Simulation summary

Task: estimate the r2SCAN result for Ga2InBa8 (C2/m, No. 12).
Answer: unit cell volume 983.8 Å³ and number of atoms in the cell 22

Task: estimate the PBEsol result for Ru2GdKO6 (P4/mmm, No. 123).
Answer: unit cell volume (10 atoms) 116.7 Å³ and volume per atom 11.67 Å³

Task: estimate the r2SCAN result for ilmenite-type MnCoO3.
Answer: unit cell volume (hexagonal axes, Z = 6) 284.1 Å³

Task: estimate the r²SCAN+U result for Ni3Ge3V2O12 (I2_12_12_1, No. 24).
Answer: unit cell volume 834.4 Å³, number of formula units Z 4 and volume per atom 10.43 Å³

Task: estimate the r2SCAN result for InZn2PdSc4 (R-3m, No. 166).
Answer: unit cell volume (hexagonal axes, 24 atoms) 463.4 Å³

Q: What does r²SCANh give for TiSb12O20 (I23, No. 197)?
A: The unit cell volume is 991.3 Å³, the number of formula units Z is 2 and the volume per atom is 15.02 Å³.

Task: estimate the r²SCAN+rVV10 result for Sn4CdK2 (Imm2, No. 44).
Answer: unit cell volume (Z = 2) 549.8 Å³ and volume per atom 39.27 Å³

Q: What does PBEsol give for Al4Ga2FeLa (P4/mmm, No. 123)?
A: The unit cell volume is 142.7 Å³ and the number of atoms in the cell is 8.

Q: What does PBEsol give for pentacopper silicide (P-62m, No. 189)?
A: The unit cell volume (6 atoms) is 68.53 Å³.

Q: What does r2SCAN give for MnBa2TeO6 (Fm-3m, No. 225) (remark: not the ground state)?
A: The unit cell volume is 556.1 Å³, the number of atoms in the cell is 40 and the volume per atom is 13.90 Å³.

Task: estimate the r2SCAN result for Pt2RhFe3 (P4/mmm, No. 123).
Answer: unit cell volume (6 atoms) 81.96 Å³

Task: estimate the r²SCAN+D4 result for platinum disulphide (P2_1/c, No. 14).
Answer: unit cell volume (12 atoms) 238.3 Å³